Formula  Symmetry  Case  Functional  Remark  Result
PuRh2Au  P4/mmm  -  DFT-r2SCAN  -  site-resolved magnetic moment (Pu) 4.23 μ_B; site-resolved magnetic moment (Rh) -0.31 μ_B; site-resolved magnetic moment (Au) -0.03 μ_B
orthorhombic CaCoIn  Pnma, #62  -  DFT-HSE06  -  D(E) averaged from about 0.4 eV below to about 0.4 eV above E<sub>F</sub> 0.605 states/eV per atom
SrCaNi3  P3m1  -  r2SCAN+rVV10  -  reflectivity at 450 nm 48 %; reflectivity at 550 nm 48 %; reflectivity at 633 nm 55 %; reflectivity at 650 nm 57 %
MgIn3O  Pm-3m  -  MACE-MPA-0 (machine-learned potential)  -  longitudinal wave velocity of the polycrystalline aggregate 2.425 km s⁻¹; transverse elastic wave velocity in the polycrystal 1.304 km s⁻¹; Debye temperature (elastic) 158.8 K
monoclinic K<sub>2</sub>Y<sub>4</sub>Cu<sub>4</sub>Se<sub>9</sub>  C2/m, #12  -  DFT-r2SCAN  -  bulk modulus K 50 GPa
tetragonal CrNi<sub>7</sub>As<sub>2</sub>Te<sub>2</sub>  I4/mmm, #139  -  DFT-r2SCAN  -  Cr 3d contribution to N(E<sub>F</sub>) in states per eV per Cr atom 2.65; Ni 3d contribution to N(E<sub>F</sub>) in states per eV per Ni atom 0.85; As 4s contribution to N(E<sub>F</sub>) in states per eV per As atom 0.041; As 4p contribution to N(E<sub>F</sub>) in states per eV per As atom 0.39; Te 5s contribution to N(E<sub>F</sub>) in states per eV per Te atom 0.030; Te 5p contribution to N(E<sub>F</sub>) in states per eV per Te atom 0.49
RuCrCoGa  F-43m  -  r2SCAN+rVV10  -  net spin moment 0.54 μ_B/atom
monoclinic CdSnAsP  Cc, #9  Mössbauer signal from 119Sn nuclei  r2SCAN+rVV10  -  Sn isomer shift δ (vs. CaSnO<sub>3</sub> or SnO<sub>2</sub>) 1.70 mm/s; QS(Sn) -0.03 mm/s; electric field gradient V<sub>zz</sub> at Sn 0.29 ×10²¹ V/m²; Sn quadrupolar asymmetry parameter η<sub>Q</sub> 0.86
monoclinic K<sub>2</sub>PaCl<sub>4</sub>F<sub>2</sub>  C2/m, #12  -  r2SCAN+rVV10  -  net spin moment 0.11 μ_B/atom
tetragonal Sr<sub>4</sub>LaTe<sub>5</sub>  I4/mmm, #139  -  r2SCAN+rVV10  -  ε′(633 nm) 4.9; imaginary permittivity ε″ at 633 nm 0.48
tetragonal Ta<sub>5</sub>Mo<sub>4</sub>Ir  P4/mmm, #123  Mössbauer signal from 193Ir nuclei  DFT-r2SCAN  -  isomer shift (IS) at the Ir site relative to Ir metal 1.36 mm/s
full-Heusler Ba<sub>2</sub>AuSb  -  -  r2SCAN+SOC  The undoped crystal's own electrons and holes change the coefficient by 10 μV/K or more up to 10¹⁹ per cm³ at 900 K, and the second set's often at heavier doping and lower temperature too. Those values hang on the gap, and on giving electrons and holes the same relaxation time. r2SCAN usually makes a gap too narrow. HSE06 gives these bands a gap of 0.90 eV  intrinsic carrier concentration at 600 K 3.4e+16 cm⁻³; intrinsic carrier concentration at 900 K 1.1e+18 cm⁻³
monoclinic Ge(TeO<sub>3</sub>)<sub>2</sub>  P2<sub>1</sub>/c, #14  O-site vacancy (V<sub>O</sub>), at (0.19, 0.09, 0.24) on a 4e lattice site  DFT-HSE06  -  charge-state transition level (2+/+) referenced to the VBM 2.28 eV; charge-state transition level (2+/+) under the CBM 3.09 eV; charge-state transition level (+/0) referenced to the VBM 2.45 eV; charge-state transition level (+/0) under the CBM 2.93 eV
(11-20) hexagonal ThFe<sub>4</sub>Co surface  P-6m2, #187  -  DFT-r2SCAN  -  workfunction 3.81 eV
Co2HfSi2  I4/mmm  Cu substituting for Si, 1 in 10  OFR2  -  D(E) averaged from about 0.4 eV below to about 0.4 eV above E<sub>F</sub> 0.551 states/eV per atom
orthorhombic Ba<sub>2</sub>CuGa<sub>5</sub>  Cmcm, #63  -  DFT-r2SCAN  -  absorption cross section per unit volume of a small sphere in water from 400 to 700 nm 14 μm²/μm³; absorption cross section per unit volume of a small sphere in water from 700 to 1350 nm 4.9 μm²/μm³